Computed values

Within r2SCAN, CsFe4As3P (space group Amm2) is found to have a ρ of 4.25 g cm⁻³, an energy relative to competing phases of 88 meV per atom, a cohesive energy of the solid of 3.73 eV atom⁻¹ and a density of states at the Fermi energy of 0.31 per eV per atom.
RuCaSi (space group P4/nmm) was studied in r2SCAN, where its ρ equals 4.68 g cm⁻³, its cohesive energy of the solid equals 5.07 eV atom⁻¹ and its density of states at the Fermi energy equals 0.32 per eV per atom.